Calculated properties

Cr2CoGa (space group Fm-3m)
functional: GGA-PBE
remark: doubtful; another spin order may be lower
magnetic moment: 5.75 μB per formula unit

orthorhombic BaCd2 (space group #74)
functional: r2SCAN meta-GGA
total spin moment per formula unit: 0.00 μB

monoclinic YCuMnO4 (space group #10)
functional: r2SCAN+U
magnetic moment: 0.00 μB per formula unit

tetragonal Fe3Pd2 (space group #139)
functional: GGA-PBEsol
total magnetic moment: 8.63 μB/formula unit

orthorhombic La2GaGe2 (space group #38)
functional: r2SCAN meta-GGA
net magnetic moment: 0.49 μB per formula unit

Mg2TiCN4 (space group Cm)
functional: r2SCAN+rVV10
total magnetic moment: 0.00 μB per formula unit

trigonal Zr3Co3CuSnBi2 (space group #156)
functional: r2SCAN+rVV10
total magnetic moment: 0.00 μB/formula unit

Sc3Mg6ReAg8Sn9 (space group Imm2)
functional: r2SCAN meta-GGA
net magnetic moment: 0.00 μB per formula unit